Calculated properties

Formula	Symmetry	Functional	Remark	Result
SnTi4GeAs2Te4	I-42m	rVV10	-	cell volume V 514.0 Å³; number of formula units Z 2; volume per atom 21.42 Å³
MoCrH2Cl4	P4/m	r²SCAN+U	-	cell volume V 153.0 Å³; number of atoms in the cell 8
HfRb4O4	P-1	r2SCAN meta-GGA	-	cell volume V (Z = 2) 410.8 Å³
LiAuTiMg	F-43m	r²SCAN+SOC	-	cell volume V 257.8 Å³; number of formula units Z 4
SiC	P3m1	MACE-MPA-0 (machine-learned potential)	doubtful: it relaxed to a cell whose proportions differ from the given one's by over 8%	cell volume V (8 atoms) 84.80 Å³; volume per atom 10.60 Å³
TiZrSr2O6	I4/m	DFT (PBEsol)	-	cell volume V (20 atoms) 254.2 Å³
GaAg3	Pm-3m	SCAN	-	cell volume V 66.64 Å³; number of atoms in the cell 4; volume per atom 16.66 Å³
CaCuAs	P63/mmc	rMS-RPBEl	-	cell volume V (Z = 2) 123.0 Å³
InAsO4	Cmcm	DFT (PBE)	-	cell volume V 330.2 Å³; number of formula units Z 4
Hf5N2	C2/c	r2SCAN meta-GGA	-	cell volume V (Z = 4) 459.8 Å³
RuInSbO6	P4_2nm	r2SCAN meta-GGA	-	cell volume V 210.6 Å³; number of atoms in the cell 18
Cs3F2Cl	P-3m1	HSE06 hybrid DFT	-	cell volume V 194.1 Å³; number of formula units Z 1; volume per atom 32.35 Å³
Zr5C2N3	C2/m	r2SCAN meta-GGA	-	cell volume V (20 atoms) 249.6 Å³; volume per atom 12.48 Å³
Ga4InN3As2	R3m	r2SCAN meta-GGA	-	cell volume V (hexagonal axes) 493.2 Å³; number of formula units Z 3
In2HgO2IBr2	P-1	r²SCAN+rVV10	-	cell volume V 452.2 Å³; number of formula units Z 2; volume per atom 28.26 Å³
C9H10ClNO3	Cc	r²SCAN+rVV10	-	cell volume V 886.1 Å³; number of formula units Z 4
ZnKAs	P6_3/mmc	r2SCAN meta-GGA	-	cell volume V (Z = 2) 157.3 Å³
Ga3V	Pm-3n	DFT (PBEsol)	not the ground state; doubtful	cell volume V 125.3 Å³; number of formula units Z 2; volume per atom 15.67 Å³
LuLiSi	P-62m	r2SCAN meta-GGA	-	cell volume V (Z = 3) 167.9 Å³
VTiO4	Pmc2_1	r²SCAN+rVV10	-	cell volume V (Z = 2) 129.1 Å³; volume per atom 10.76 Å³
DyTaN2	Pnma	r2SCAN meta-GGA	-	cell volume V (16 atoms) 199.8 Å³
La2FeCo3	Cmcm	r2SCAN meta-GGA	-	cell volume V (24 atoms) 420.5 Å³; volume per atom 17.52 Å³
LiGeBO3	P6_3	HSE06 hybrid DFT	-	cell volume V (Z = 2) 174.1 Å³
W2Ti	Fmmm	DFT (PBE)	-	cell volume V 194.2 Å³; number of formula units Z 4
GaLi2NaI4	I4/mmm	DFT (PBEsol)	-	cell volume V (16 atoms) 478.6 Å³
Co	Fm-3m	DFT (PBEsol)	-	cell volume V (4 atoms) 41.41 Å³
In2Cs3As3	Cmme	r2SCAN meta-GGA	-	cell volume V 1283 Å³; number of atoms in the cell 32
C6H9N3Te2	P21	rVV10	-	cell volume V (40 atoms) 518.6 Å³
W2MoSi6	C2/m	DFT (PBE)	-	cell volume V 245.7 Å³; number of formula units Z 2
Hg2SnTeSSe	P2_1	MACE-MPA-0 (machine-learned potential)	-	cell volume V 420.6 Å³; number of formula units Z 2
CrV3Hf2	R-3m	HSE06 hybrid DFT	-	cell volume V (hexagonal axes, Z = 3) 281.8 Å³
PbSiAs2	R3m	PBE+D3(BJ)	-	cell volume V (hexagonal axes, Z = 3) 340.4 Å³